Simulation summary

CoIrMgSn (space group F-43m) (biaxially strained by +3% in the (110) plane, cell otherwise fixed) was studied in DFT (PBEsol), where its DOS near E_F (about ±0.2 eV) equals 0.477 states/eV per atom, its mean Fermi velocity ⟨v_F⟩ equals 4.349 10⁵ m/s, its near-E_F spin polarization equals 41.87 %, its largest atomic spin magnetic moment equals 0.521 Bohr magnetons, its m_L (most magnetic element) equals 0.012 Bohr magnetons and its energy relative to the unstrained structure equals 28.39 meV atom⁻¹. Cd2PbS2Te (space group Imm2) was studied in DFT (PBEsol) (remark: doubtful: it relaxed to a cell whose proportions differ from the given one's by over 8%), where its static dielectric constant κ equals 17.1.